First-principles data

Rh-Cr-Al compound Rh2CrAl (Fm-3m)
functional: DFT (r2SCAN)
permittivity at 633 nm (ε1): -1.5
permittivity at 633 nm (ε2): 30

lanthanum cobalt antimonide LaCoSb (I41md)
functional: DFT (LDA)
formation energy: -0.7 eV per atom

barium scandium bismuth oxide Ba2ScBiO6 (R-3), under biaxial strain of +2% in the (0001) plane
functional: hybrid DFT (HSE06)
calculated band gap: 3.4 eV

Ta-V-Mo compound TaV2Mo (P4/mmm)
functional: DFT (r2SCAN)
resistivity times mean free path along worst axis: 9.31 ×10⁻¹⁶ Ω m²